First-principles data

| Crystal | Method | Cohesive energy per volume by AFQMC [eV/Å³] |
|---|---|---|
| ilmenite-type ZnSnO3 | derived from r²SCAN and from AFQMC on cohesion (with the RPA's size correction) | 0.385 |